Computed values

With DFT-HSE06, we obtain for nickel diphosphide (Pnnm, #58) a density of states within about 0.2 eV of the Fermi energy of 0.134 states/eV per atom.